Ba2Pt6GeB (space group R-3m, rhombohedral) by r²SCAN => interband ε_2 averaged over 800–2500 nm 37
Mg3IrAg2 (space group Cmmm) by r²SCAN => interband ε_2 averaged over 800–2500 nm 42
Mg3Rh2IrIn3 (space group P-62m, hexagonal) by r²SCAN => interband ε_2 averaged over 800–2500 nm 28
Sr3Ga3Ge2 (space group Cmcm, orthorhombic) by r²SCAN => interband ε_2 averaged over 800–2500 nm 17
TiRuRhPt (space group Pmmm, orthorhombic) by r²SCAN => interband ε_2 averaged over 800–2500 nm 35
ZrTiGe2Sb2 (space group P4mm, tetragonal) by r²SCAN => interband ε_2 averaged over 800–2500 nm 16
Pd8Bi2As (space group C2/m, monoclinic) by r²SCAN => interband ε_2 averaged over 800–2500 nm 41
Mg2FeRh4Sn (space group P4/mmm, tetragonal) by r²SCAN => interband ε_2 averaged over 800–2500 nm 27
RuIrB2 (space group P-6m2) by r²SCAN => interband ε_2 averaged over 800–2500 nm 14
La4PtAsTe2 (space group P2/m, monoclinic) by r2SCAN+rVV10 => interband ε_2 averaged over 800–2500 nm 11
La3Pt4 (space group R-3) by r²SCAN => interband ε_2 averaged over 800–2500 nm 32
Y4InGe3 (space group Pmm2, orthorhombic) by r²SCAN => interband ε_2 averaged over 800–2500 nm 19
Ta2Ru3 (space group I4/mmm, tetragonal) by r²SCAN => interband ε_2 averaged over 800–2500 nm 40
Sc2NiAl4Si2 (space group I4/mmm, tetragonal) by r²SCAN => interband ε_2 averaged over 800–2500 nm 21
Mg3Zr2In3 (space group Pmmm, orthorhombic) by r²SCAN => interband ε_2 averaged over 800–2500 nm 18
ScPtGe (space group Pnma, orthorhombic) by r²SCAN => interband ε_2 averaged over 800–2500 nm 23
Ba2In4GaSn3 (space group P-4m2) by r²SCAN => interband ε_2 averaged over 800–2500 nm 26
LaMgAuZn (space group F-43m, cubic) by r²SCAN => interband ε_2 averaged over 800–2500 nm 40
MgZrCu2 (space group P63/mmc) by r²SCAN => interband ε_2 averaged over 800–2500 nm 30
CaLa4Te5 (space group I4/m, tetragonal) by r2SCAN+rVV10 => interband ε_2 averaged over 800–2500 nm 5.1
Sr2Ir2Ga2B (space group C2/m, monoclinic) by r²SCAN => interband ε_2 averaged over 800–2500 nm 19
Sr3Au6Ge2Si (space group P-3m1, trigonal) by r²SCAN => interband ε_2 averaged over 800–2500 nm 14
Sr2Ca6RhAg (space group Fm-3m, cubic) by r²SCAN => interband ε_2 averaged over 800–2500 nm 25
BaLaAl2Ge2 (space group P-3m1) by r²SCAN => interband ε_2 averaged over 800–2500 nm 20
HfTa2Cr8Al (space group P3m1, trigonal) by r²SCAN => interband ε_2 averaged over 800–2500 nm 53
HfIrGa (space group Pnma, orthorhombic) by r²SCAN => interband ε_2 averaged over 800–2500 nm 36
Ca2AgZn3Ge4 (space group P-4m2) by r²SCAN => interband ε_2 averaged over 800–2500 nm 27
NaCu4Sb2 (space group R-3m, rhombohedral) by r²SCAN => interband ε_2 averaged over 800–2500 nm 6.7
La4N2S (space group C2/m, monoclinic) by r²SCAN => interband ε_2 averaged over 800–2500 nm 19
SrCuAgGe2 (space group I-4m2, tetragonal) by r²SCAN => interband ε_2 averaged over 800–2500 nm 13
TmNiSn (space group Pnma, orthorhombic) by r²SCAN => interband ε_2 averaged over 800–2500 nm 20
Sr2AuGa3Al4 (space group P-4m2, tetragonal) by r²SCAN => interband ε_2 averaged over 800–2500 nm 25